According to r2SCAN, SrOs2O6 in R32 has a conventional cell volume (hexagonal axes) of 340.7 Å³ and a number of atoms in the cell of 27.